DFT results

LiCo4GaO8 (F-43m)
functional: r2SCAN+U
magnetic moment per atom: 0.0 μ_B/atom

NaEuPt2P2 (sodium europium platinum phosphide) (P6_3/mmc)
functional: r2SCAN
magnetic moment per atom: 1.1 μ_B/atom

Al4CN3Ti8 (P-3m1)
functional: r2SCAN
magnetic moment per atom: 0.0 μ_B/atom

AsSb3Te6 (R3m)
functional: r2SCANh
magnetic moment per atom: 0.0 μ_B/atom

C6H4CuN4O2 (P2_1/c)
functional: r2SCAN+rVV10
magnetic moment per atom: 0.0 μ_B/atom

intermetallic La3FeBi (Pm-3m)
functional: r2SCAN+rVV10
magnetic moment per atom: 0.0 μ_B/atom

Ag2CuN4O12 (P-1)
functional: r2SCAN
magnetic moment per atom: 0.1 μ_B/atom

Sr3Au2O4 (strontium gold oxide) (P4_2/nmc)
functional: r2SCAN
magnetic moment per atom: 0.0 μ_B/atom

AgCdGaTe3 (silver cadmium gallium telluride) (Cm)
functional: HSE06+D3
magnetic moment per atom: 0.0 μ_B/atom

intermetallic Sc6CoNi (Pmmm), -2.4% uniaxial strain along [010]
functional: PBEsol
magnetic moment per atom: 0.0 μ_B/atom

Ba2ZnSb2 (barium zinc antimonide) (Ibam)
functional: r2SCAN+rVV10
magnetic moment per atom: 0.0 μ_B/atom

intermetallic NiPt2Zn (P4/mmm)
functional: PBEsol
magnetic moment per atom: 0.1 μ_B/atom

K4LiPu3O8 (potassium lithium plutonium oxide) (C2/m)
functional: r2SCAN+U
magnetic moment per atom: 0.3 μ_B/atom

CoNiO2Te2 (P4mm), +2.4% biaxial strain in the (001) plane, other dimensions held
functional: LDA+U
magnetic moment per atom: 0.7 μ_B/atom

H4P2Sr3 (P2_1/m)
functional: r2SCAN
magnetic moment per atom: 0.0 μ_B/atom

Cs2NiF5 (cesium nickel fluoride) (P4/mmm), -3.6% uniaxial strain along [001], other dimensions held
functional: sX-LDA
magnetic moment per atom: 0.0 μ_B/atom